DFT results

Nd2SnTe [I4_1/amd] by DFT-HSE06 -> free path beyond which half of the heat is carried at 300 K by the Boltzmann equation in HSE06 51.4 nm, share of the heat-carrying phonons' scattering that is by four-phonon collisions at 300 K by the Boltzmann equation in HSE06 13.4 %, rise in the lattice thermal conductivity in HSE06 at 300 K with one isotope of each element 7.2 %
CuCr(NH3)4O4 [C2/c] by DFT-HSE06 -> sizes of the largest moments within atomic spheres (Cu) 0.71 μB
AuCrGeS3 [Cmcm] by DFT-r2SCAN -> energy of formation -0.51 eV per atom
film of P-3m1 Ta2C(01-11) on Im-3 IrAs3(110) by r2SCAN+rVV10 (remark: this method failed a lab check: work of separation) -> work of separation 2.76 J/m²
YScZn2Sn2 [P6_3/mmc] by DFT-r2SCAN -> mean Bader basin volume (Y) 17.6 Å³, mean Bader basin volume (Sc) 12.4 Å³, mean Bader basin volume (Zn) 18.4 Å³, mean Bader basin volume (Sn) 32.3 Å³
film of Pm-3m CoAl(111) on Immm CsO(011) by r2SCAN+rVV10 -> shortest distance across 3.25 Å, interface dipole 2.77 eV
film of R-3m NaLuS2(0001) on R-3m YOF(0001) by r2SCAN+rVV10 -> work of separation 0.457 J/m², shortest distance across 2.44 Å, interface dipole -1.26 eV
CsHS2O7 [P-1] by DFT-r2SCAN -> energy above hull 0.0 meV/atom, cohesive energy 4.14 eV/atom, density 2.91 g/cm³
PSF3 [Pmn2_1], at 8 GPa by HSE06+BSE -> binding energy of the lowest direct exciton 1.812 eV, energy of the lowest bright exciton 4.552 eV, refractive index at 589 nm with excitons 1.762
NbAu2Zn3 [P4/mmm] by DFT-r2SCAN -> bulk modulus 142 GPa
BaZnAs2O7 [P2_1/c] by DFT-r2SCAN -> electrons per atom (filled shells, Ba 5p) 5.9, band centre from the valence band top (filled shells, Ba 5p) -9.77 eV, electrons per atom (filled shells, Zn 3d) 9.9, band centre from the valence band top (filled shells, Zn 3d) -3.86 eV, electrons per atom (filled shells, As 4s) 0.5, band centre from the valence band top (filled shells, As 4s) -8.41 eV
La2AgBi [P4/mmm] by r2SCAN+rVV10 -> unscreened plasma energy of free electrons 3.34 eV, least unscreened plasma energy over polarisations 3.19 eV, lowest plasmon 11.93 eV, sunlight absorbed by an opaque piece 49 %, daylight through a 10 nm film 34 %, width of hyperbolic range 0.00 eV
Sr2IrN2 [I4/mmm], (110) slab by DFT-r2SCAN -> work function 2.64 eV
CsHgGa2I8 [P-3] by r2SCAN+rVV10 shifted to the HSE06 gap -> refractive index at 589 nm (across c) 2.77, refractive index at 589 nm (along c) 2.49
ZnSiF6 [R-3] by DFT-r2SCAN -> field gradient Vzz (Zn) -0.46 ×10²¹ V/m², field gradient's asymmetry (Zn) 0.00, quadrupole coupling size (Zn) 1.35 MHz, highest NQR line (Zn) 0.405 MHz, field gradient Vzz (Si) -0.099 ×10²¹ V/m², field gradient's asymmetry (Si) 0.00
Al7As6Sb [R3m] by PET-OMAD-S+D3(BJ) (machine-learned potential) -> bulk modulus 69 GPa